DFT results

formula & symmetry & theory & remark & result \\
\hline
KCd(CO3)2 & C2/c, no. 15 & r2SCAN & - & unit cell volume 553.6 Å³; number of formula units Z 4 \\
Cu3AsS2Se2 & Fmm2 & MACE-MPA-0 (machine-learned potential) & - & unit cell volume (32 atoms) 649.4 Å³ \\
ThNI & P4/nmm, no. 129 & r2SCAN+rVV10 & - & unit cell volume 156.4 Å³; number of atoms in the cell 6 \\
cobalt silicide (CoSi2) & I4/mmm, no. 139 & PBE & - & conventional cell volume (Z = 2) 71.97 Å³ \\
WPd6In intermetallic & P4/mmm, no. 123 & PBEsol & - & volume of the unit cell (Z = 1) 120.9 Å³ \\
MgZnGeSiN4 & P1, no. 1 & r2SCAN & - & volume of the conventional unit cell 175.6 Å³; number of formula units Z 2 \\
VTiCN & R3m, no. 160 & PET-OMat-S (machine-learned potential) & - & volume of the unit cell (hexagonal axes, Z = 3) 112.8 Å³; volume per atom 9.398 Å³ \\
Ca2AgAl7 intermetallic & P-4m2, no. 115 & rev-vdW-DF2 & - & unit cell volume 206.8 Å³; number of atoms in the cell 10 \\
calcium yttrium oxide (CaY2O4) & Fd-3m, no. 227 & LDA & - & volume of the conventional unit cell 845.1 Å³; number of atoms in the cell 56 \\
Au2Al intermetallic & Cmc2_1, no. 36 & r2SCAN & - & unit-cell volume 206.7 Å³; number of atoms in the cell 12 \\
PdAu & Cm & PET-MAD-S 1.6 (machine-learned potential) & - & unit cell volume 261.7 Å³; number of formula units Z 8 \\
FeNiC2O6 & R-3, no. 148 & PBE & not the ground state & cell volume (hexagonal axes) 286.7 Å³; number of formula units Z 3 \\
gallium aluminum oxide (GaAlO3) & I4/mcm, no. 140 & PBE & - & volume of the unit cell (Z = 4) 195.1 Å³ \\
iron aluminum fluoride (FeAl2F9) & P-3m1, no. 164 & PBE & - & conventional cell volume 157.6 Å³; number of formula units Z 1 \\
SnSiGe2 & R3m, no. 160 & GFN1-xTB (tight binding) & - & volume of the unit cell (hexagonal axes, 24 atoms) 612.6 Å³ \\
lanthanum bismuth telluride (La2BiTe) & Pmmm, no. 47 & PBEsol & - & volume of the conventional unit cell 135.8 Å³; number of atoms in the cell 4; volume per atom 33.95 Å³ \\